r2SCAN meta-GGA run on Ag2AlAu3 (Cmmm) finished: ρλ along the worst axis = 11.5 ×10⁻¹⁶ Ω m²
DFT-LDA run on Al4As2InP3 (Imm2) finished: bulk modulus B = 79 GPa
phonons at Γ and the response to a field (r2SCAN+rVV10) run on ScSi2Te6Tl3 (P-31c), temperature: 600, bands: hse06, carriers: electrons, doping: 19 finished: total (electronic + ionic) dielectric constant passed to AMSET = 16.6, effective polar phonon energy = 11 meV
r2SCAN meta-GGA run on Au2Ga2ScZr (P-6m2) finished: mean Sc Bader volume = 11.4 Å3, mean Zr Bader volume = 14.7 Å3, mean Au Bader volume = 24.8 Å3, mean Ga Bader volume = 17.2 Å3
r2SCAN+rVV10 run on Ba4Bi5Pt2 (P2/m) finished: Ba-5d N(EF) per eV per Ba atom = 0.20, Pt-5d N(EF) per eV per Pt atom = 0.36, Bi-6s N(EF) per eV per Bi atom = 0.022, Bi-6p N(EF) per eV per Bi atom = 0.40
PET-OMat-S (machine-learned potential) run on CoTi5 (P4/mmm) finished: softest optical mode frequency at q = 0 (negative if unstable) = 93.43 cm^-1
r2SCAN+U+rVV10 run on AgCl6MnNa (C2) finished: electron m* (∥ b) = 7.2 m0
r2SCAN meta-GGA run on La8CoIn3 (P63mc) finished: In NQCC (absolute value) = 61.7 MHz, highest-frequency In NQR line = 10.1 MHz
r2SCAN meta-GGA run on ScHfCo4 (F-43m) finished: magnetization M = 0.69 μ_B/atom
r2SCAN+rVV10 run on KTh2Ga2Ge2N2 (P-3m1) (remark: the magnetic order is undecided) finished: largest site-resolved magnetic moment = 0.07 μB, magnetization = 0.03 T, magnitude of the spin polarisation P at the Fermi energy = 4 %
r2SCAN with HSE06 band edges run on C2LiO2 (C2/m), point defect S_O, Wyckoff position 4h (0, 0.26, 0.5), at the chemical potential limit most favourable to the defect finished: charge-state 0 formation energy (EF at the VB maximum) = 0.84 eV, charge-state -1 formation energy (EF at the VB maximum) = 4.66 eV
r2SCAN+U run on NaO8S2V (C2/m), absolute temperature 300 K finished: median group velocity of heat-carrying phonons along the direction of highest thermal conductivity = 2.5 km s⁻¹
r2SCAN meta-GGA run on YbBPO5 (P3221) finished: magnetization M = 0.00 μ_B/atom
r2SCAN meta-GGA run on Gd4TiO4Te4 (C2/m) finished: formation energy = -2.65 eV atom⁻¹
r2SCAN+rVV10 run on C8H17Cl4N3O4Sn (Ima2) finished: avg. Bader charge (N) = -1.15 e, avg. Bader charge (H) = 0.21 e, avg. Bader charge (Sn) = 2.31 e, avg. Bader charge (C) = 0.64 e, avg. Bader charge (O) = -1.25 e, avg. Bader charge (Cl) = -0.65 e
r2SCAN+rVV10 run on C16H12NiO12 (P-1) finished: formation energy relative to the convex hull = 132 meV per atom, cohesive energy per atom = 5.31 eV atom⁻¹, theoretical density = 2.08 g cm⁻³